At the a learned potential, Reuss's bound at 300 K, on a structure that the potential relaxed and DFT didn't level, CaFeO3 in Pnma shows a MLFF Reuss bound on the bulk modulus at T = 300 K of 163.3 GPa.
At the a learned potential, Reuss's bound at 300 K, on a structure that the potential relaxed and DFT didn't level, Ti4ON4 in I4/m shows a MLFF Reuss bound on the bulk modulus at T = 300 K of 244.8 GPa.